Calculated properties

PET-OMat-S (machine-learned potential) run on VPd5 intermetallic [Cmmm] finished: shear modulus (VRH average) = 71.88 GPa, polycrystalline Young's modulus (Hill) = 189.4 GPa, Poisson's ratio (Hill) = 0.318, aggregate compressional wave velocity V_P = 4.979 km/s, polycrystalline transverse sound velocity = 2.574 km/s, Debye temperature from elastic wave velocities = 348.9 K
HSE run on A15 IrMo3, at 2.5 GPa finished: lowest zone-center optical phonon frequency (negative if imaginary) = 81.08 cm^-1
r2SCAN+U+rVV10 run on tungsten oxide W3O8 [Pbam] finished: maximum magnetic moment on an individual atom = 0.60 μB, saturation magnetisation μ_0M_s = 0.00 T, absolute spin polarisation at the Fermi level = 0.00 %, lowest energy among non-FM spin configurations, referenced to FM = -48 meV per magnetic atom
HSE run on AlBPSb [P3m1] finished: compression modulus = 95 GPa
r2SCAN+U run on lanthanum cobalt aluminum oxide La2CoAlO6 [R-3], at 300 K finished: lattice contribution to the thermal conductivity along a within one grain of size 100 nm = 4.3 W m⁻¹ K⁻¹, κ_L along b in a single 100 nm grain = 4.3 W m⁻¹ K⁻¹, intragrain lattice thermal conductivity along c for a grain size of 100 nm = 5.7 W m⁻¹ K⁻¹
r2SCAN with HSE06 band edges run on lanthanum aluminum oxide La3AlO6 [Cmc2_1], Fe substituting for Al (remark: further charges may be stable; Its formation energy is below zero at every Fermi level, so either the crystal takes up this defect in bulk, or a competing phase that would limit it isn't listed) finished: ZPL for capture of a valence-band hole (initial charge state -1) = 3.93 eV, Franck–Condon relaxation energy on hole trapping by the -1 charge state = 1.23 eV, avg. phonon energy (h⁺ capture at q = -1) = 54 meV, lower bound on the Huang–Rhys factor S for hole capture in charge state -1 = 22.8, classical hole capture barrier (q = -1) = 1.49 eV, emission peak energy for radiative hole capture in charge state -1 = 2.70 eV
LAK run on Sr2V3O18Se5 [Pnma] finished: spin moment at the V site = 0.73 μB
r²SCAN run on praseodymium nickel boride PrNi4B [P6/mmm] finished: shear modulus G = 75.8 GPa, Young's modulus E = 196 GPa, Poisson coefficient = 0.30, density ρ = 8.38 g/cm^3, modulus of hydrostatic compression = 161 GPa, universal elastic anisotropy (A_U) = 0.06
r²SCAN run on lanthanum copper silicide La3Cu2Si4 [C2/m] finished: electric field gradient V_zz at Cu = 2.45 ×10²¹ V/m², asymmetry parameter of the electric field gradient at Cu = 0.45, modulus of the copper nuclear quadrupole coupling e²Qq/h = 13.0 MHz, highest zero-field quadrupole resonance frequency of the Cu nuclei = 6.73 MHz
r²SCAN run on Ac2GaSi [P21/m] finished: ρ × λ (worst axis) = 69.3 ×10⁻¹⁶ Ω m², spin polarization of the current = 2 %
r2SCAN+rVV10 run on C10H8AuCl2N3O3 [C2/c] finished: nearest-neighbour C–H distance = 1.08 angstrom, nearest-neighbour O–N distance = 1.25 angstrom, nearest-neighbour C–N distance = 1.34 angstrom, nearest-neighbour Au–N distance = 2.04 angstrom, nearest-neighbour Au–Cl distance = 2.28 angstrom
r2SCAN+rVV10 run on BiBa8As3I4 [R-3m] finished: ⟨q_Bader⟩(Ba) = 1.35 e, ⟨q_Bader⟩(Bi) = -1.78 e, ⟨q_Bader⟩(As) = -1.89 e, ⟨q_Bader⟩(I) = -0.83 e
HSE run on Ga2InPSb2 [Cm] (remark: doubtful: it includes the strain energy of another functional's geometry) finished: heat of formation = -0.25 eV per atom
r2SCAN+rVV10 run on melt-quenched amorphous Ge6Se54Si15Te25 (remark: a learned potential made the glass) finished: density ρ = 4.25 g/cm^3
r²SCAN run on Zn3ScGaO6 [R3m], at 300 K finished: lattice heat conductivity = 20 W m⁻¹ K⁻¹, isotopically pure lattice thermal conductivity = 20 W m⁻¹ K⁻¹, lattice thermal conductivity at a grain size of 100 nm = 11 W m⁻¹ K⁻¹, lattice component of thermal diffusivity = 7.0 mm²/s, ρc_v = 2.81 MJ/(m³ K), heat-capacity-weighted anharmonic linewidth-to-frequency ratio in percent = 1.4
r²SCAN run on NbIr7 intermetallic [Fm-3m] finished: atomic volume = 14.5 Å³/atom
rVV10 run on bismuth aluminum selenide BiAlSe3 [R3m] finished: lowest zone-center optical phonon frequency (negative if imaginary) = 45.30 cm^-1
r²SCAN run on Zr3BeO [Cmcm] finished: atomic volume = 15.9 Å³/atom
r²SCAN run on Ag2La2O2SeS [P4mm] finished: convex hull distance ΔE_hull = 1 meV per atom, atomisation energy per atom = 5.32 eV per atom, density ρ = 6.79 g/cm^3
GGA-PBEsol run on Ta4NbW intermetallic [C2/m], +0.8% biaxial strain in the (010) plane (remark: without LO-TO splitting) finished: ω_max(Γ) = 206 cm^-1
r2SCAN+rVV10 run on La6GeAs5 [C2/m] finished: volume-specific absorption cross-section σ_abs/V of a small sphere in H₂O (400–700 nm) = 13 μm²/μm³, volume-specific absorption cross-section σ_abs/V of a small sphere in H₂O (700–1350 nm) = 8.6 μm²/μm³
r²SCAN run on yttrium palladium phosphide Y3Pd4P4 [Immm] (remark: metallic, and in good metals electrons carry most of the heat) finished: B/G = 3.12, P-wave velocity V_P = 4.55 km/s, transverse sound velocity = 2.16 km/s, v_m = 2.43 km/s, Debye temperature θ_D = 279 K, amorphous limit of the lattice thermal conductivity = 0.74 W m⁻¹ K⁻¹
r2SCAN+rVV10 run on rubidium copper plutonium bromide Rb2CuPuBr6 [C2/m] finished: nearest-neighbour Cu–Br distance = 2.34 angstrom, nearest-neighbour Pu–Br distance = 2.84 angstrom, nearest-neighbour Rb–Br distance = 3.46 angstrom
r²SCAN run on BaPdAuIn intermetallic [R3m] finished: unscreened Drude plasma energy = 5.07 eV, unscreened plasma energy (minimum over polarisation directions) = 2.52 eV, lowest volume plasmon energy E_p = 7.97 eV, localised surface plasmon Q factor (−ε_1/ε_2) for 633 nm light = 0.90, percentage of solar radiation absorbed by an opaque slab = 38 %, fraction of daylight transmitted by a 10-nm-thick film = 53 %